Crystal & Symmetry & System & Theory & Result & observed \\
\hline
orthorhombic CsLiPuSe3 & Cmcm & - & r²SCAN+rVV10 & unsigned on-site spin magnetic moment (Pu, w/ SOC) 3.98 Bohr magnetons & - \\
monoclinic Sr2Mg2Bi3 & C2/m & - & r²SCAN+rVV10 & energy separation between the two highest valence bands 0.14 eV & - \\
triclinic PtPd3Te2Se6 & P1 & - & r2SCAN & lattice constant a 6.395 Å; lattice parameter b 6.411 Å; length of lattice vector c 7.655 Å; calculated density 7.910 g/cc; average nearest-neighbour interatomic distance 2.553 Å & - \\
monoclinic CaInGa & C2/m & - & r2SCAN & 400–700 nm absorption cross section per volume of a sphere in water in the small-particle limit 11 μm²/μm³; 700–1350 nm absorption cross section per volume of a sphere in water in the small-particle limit 4.5 μm²/μm³ & - \\
hexagonal ZrVP & P-62m & - & MACE-MPA-0 (machine-learned potential) & elastic stiffness coefficient c44 128.7 GPa; Poisson's ratio ν_H in the Hill approximation 0.266; aggregate compressional wave velocity V_P 7.214 km/s; S-wave velocity of the polycrystalline material 4.075 km/s; Θ_D (elastic) 544.0 K & - \\
chalcopyrite CdSiAs2 & - & - & HSE06 & theoretical E_gap 1.5 eV & band gap = 1.55 eV (chalcopyrite) \\
rhombohedral ordered Sn0.1875Si0.3125Ge0.5 & R3m & - & PET-OMAD-S (machine-learned potential) & lowest Γ-point phonon frequency excluding acoustic modes (imaginary reported as negative) 25.76 1/cm; lattice thermal conductivity at 300 K, averaged over x, y and z 13.16 W/m-K; lattice contribution to the thermal conductivity normal to the c axis at 300 K 16.05 W/m-K; lattice thermal conductivity in the c direction at 300 K 7.373 W/m-K; directionally averaged lattice thermal conductivity at 300 K without isotope scattering 14.50 W/m-K & - \\
cubic Zr3MnO & Pm-3m & -2% uniaxial strain along [110] & PBEsol & lowest Γ-point phonon frequency excluding acoustic modes (imaginary reported as negative) 126.4 1/cm & - \\